Simulation summary

Cu2CdSiTeSe3 (space group Cm), In on Cd's site | HSE06 hybrid DFT | transition level above valence band (+1/0) 1.17 eV | transition level below conduction band (+1/0) 0.20 eV | transition level above valence band (0/-1) 1.32 eV | transition level below conduction band (0/-1) 0.06 eV
CuGaTeSe (space group I212121), electrons | HSE06 + spin-orbit coupling | highest power factor over relaxation time (with a coefficient of at least 100 microvolt per K, 300 K) 1.3 ×10¹⁰ W/(m K² s) | highest power factor over relaxation time (with a coefficient of at least 100 microvolt per K, 600 K) 7.6 ×10¹⁰ W/(m K² s) | highest power factor over relaxation time (with a coefficient of at least 100 microvolt per K, 900 K) 25 ×10¹⁰ W/(m K² s)
hexagonal NiSe (space group P63/mmc) | r2SCAN meta-GGA | highest phonon frequency 232 cm-1 | highest longitudinal phonon frequency at gamma 221 cm-1 | mean phonon frequency 154 cm-1 | Debye temperature of the mean phonon frequency 296 K | widest phonon gap 0 cm-1 | zero point energy 28.7 meV/atom
Sc3SeS2 (space group Immm, #71) | r2SCAN meta-GGA | resistivity times mean free path along worst axis 19.8 ×10⁻¹⁶ Ω m²
Sr6SbS4 (space group Cmcm, #63) | r²SCAN+rVV10 | energy above hull 46 meV/atom | cohesive energy 4.49 eV/atom | density 3.86 g/cm³ | formation energy with spin-orbit coupling -2.061 eV/atom
InGaAlN3 (space group P3m1, #156) | DFT (PBEsol) | lowest optical phonon at the zone centre (negative if imaginary) 92.40 cm⁻¹
FeCo2Pt6 (space group P-31m), (0001) surface, slab: large | RPBE | adsorption energy of O by RPBE 2.45 eV
RhCu2Au (space group P4/mmm, #123) | r2SCAN meta-GGA | states at Fermi level with spin-orbit coupling 0.78 per eV per atom
MgMn2Ni9 (space group P4/mmm, #123) | r2SCAN meta-GGA | site moments (Mg) -0.04 μB | site moments (Mn) 3.51 μB
Ba4Hf3S10 (space group I4/mmm, #139), electron carriers | HSE06 + spin-orbit coupling | Seebeck coefficient at 600 K (doping 1e+18 per cm³) -498 μV/K | Seebeck coefficient at 600 K (doping 1e+19 per cm³) -301 μV/K | Seebeck coefficient at 600 K (doping 1e+20 per cm³) -117 μV/K
cubic stannous telluride, uniaxial ε_[111] = +1.5%, ε⊥ = 0 | HSE06 hybrid DFT | theoretical band gap 0.24 eV [expt.: unstrained SnTe (Fm-3m): band gap 0.3 eV (0 K)]
Rh3RuO6 (space group R3, #146) | r2SCAN meta-GGA | volume 10.6 Å³/atom